Simulation summary

We ran r2SCAN+rVV10 on C5H3ClCuN2O2 (Pbcm) and found that its net spin moment is 0.00 μB per atom.
We ran MS0 on Co2Ta (Fd-3m) and found that its net spin moment is 0.89 μB per atom.